r2SCAN predicts that S6Sc4Sr (space group Cmcm, No. 63) has a distance to the convex hull of 36 meV per atom, a crystal binding energy relative to isolated atoms of 5.47 eV per atom, a N(EF) of 0.40 per eV per atom, a Sommerfeld constant without mass enhancement of 10.3 mJ/(mol K²) and a crystallographic density Dx of 3.43 g/cm^3.
r2SCAN gives Al2GaNiPt2Ti3 (space group Amm2, No. 38) a distance to the convex hull of 13 meV per atom, a crystal binding energy relative to isolated atoms of 5.30 eV per atom, a N(EF) of 0.25 per eV per atom, a Sommerfeld constant without mass enhancement of 5.31 mJ/(mol K²), a crystallographic density Dx of 8.83 g/cm^3 and a ΔEf with SOC of -0.840 eV per atom.
r2SCAN predicts that Ca3N6Pu2Y (space group C2/m, No. 12) has a distance to the convex hull of 0.0 meV per atom, a crystal binding energy relative to isolated atoms of 5.27 eV per atom, a N(EF) of 0.32 per eV per atom, a Sommerfeld constant without mass enhancement of 8.9 mJ/(mol K²), a crystallographic density Dx of 7.28 g/cm^3 and a ΔEf with SOC of -1.518 eV per atom.
r2SCAN predicts that Ga3Pt2Ti3 (space group P-62m, No. 189) has a distance to the convex hull of 84 meV per atom, a crystal binding energy relative to isolated atoms of 4.97 eV per atom, a N(EF) of 0.40 per eV per atom, a Sommerfeld constant without mass enhancement of 7.52 mJ/(mol K²), a crystallographic density Dx of 9.63 g/cm^3 and a ΔEf with SOC of -0.725 eV per atom.
r2SCAN+rVV10 gives Bi2SbSe3 (space group P-3m1) a distance to the convex hull of 5 meV per atom, a crystal binding energy relative to isolated atoms of 3.03 eV per atom, a N(EF) of 0.04 per eV per atom, a Sommerfeld constant without mass enhancement of 0.60 mJ/(mol K²), a crystallographic density Dx of 7.27 g/cm^3 and a ΔEf with SOC of -0.282 eV per atom.
r2SCAN gives GeLa2Ni4Sb3 (space group P-4m2, No. 115) a distance to the convex hull of 13 meV per atom, a crystal binding energy relative to isolated atoms of 4.55 eV per atom, a N(EF) of 0.49 per eV per atom, a Sommerfeld constant without mass enhancement of 11.4 mJ/(mol K²), a crystallographic density Dx of 8.13 g/cm^3 and a ΔEf with SOC of -0.748 eV per atom.
r2SCAN predicts that Al2FeNiPd2Ti2 (space group P-4m2, No. 115) has a distance to the convex hull of 26 meV per atom, a crystal binding energy relative to isolated atoms of 4.87 eV per atom, a N(EF) of 0.55 per eV per atom, a Sommerfeld constant without mass enhancement of 10.40 mJ/(mol K²) and a crystallographic density Dx of 7.16 g/cm^3.
r2SCAN+U+rVV10 gives RbMgFe2Cl8 (space group C2/m) a distance to the convex hull of 85 meV per atom, a N(EF) of 0.68 per eV per atom, a Sommerfeld constant without mass enhancement of 19.3 mJ/(mol K²) and a crystallographic density Dx of 2.60 g/cm^3.
r2SCAN predicts that BiPd2Rh (space group P4/mmm, No. 123) has a distance to the convex hull of 68 meV per atom, a crystal binding energy relative to isolated atoms of 4.11 eV per atom, a N(EF) of 0.34 per eV per atom, a Sommerfeld constant without mass enhancement of 3.20 mJ/(mol K²), a crystallographic density Dx of 13.01 g/cm^3 and a ΔEf with SOC of -0.071 eV per atom.
r2SCAN predicts that Zr2MnRu5B2 (space group P4/mbm) has a distance to the convex hull of 0.0 meV per atom, a crystal binding energy relative to isolated atoms of 6.44 eV per atom, a N(EF) of 0.50 per eV per atom, a Sommerfeld constant without mass enhancement of 11.9 mJ/(mol K²) and a crystallographic density Dx of 9.55 g/cm^3.
r2SCAN gives As2CaRh3 (space group C2/m, No. 12) a distance to the convex hull of 21 meV per atom, a crystal binding energy relative to isolated atoms of 4.84 eV per atom, a N(EF) of 0.38 per eV per atom, a Sommerfeld constant without mass enhancement of 5.34 mJ/(mol K²) and a crystallographic density Dx of 8.21 g/cm^3.
r2SCAN+rVV10 gives Bi2RhY6 (space group P-62m, No. 189) a distance to the convex hull of 6 meV per atom, a crystal binding energy relative to isolated atoms of 4.86 eV per atom, a N(EF) of 0.51 per eV per atom, a Sommerfeld constant without mass enhancement of 10.80 mJ/(mol K²), a crystallographic density Dx of 6.96 g/cm^3 and a ΔEf with SOC of -0.738 eV per atom.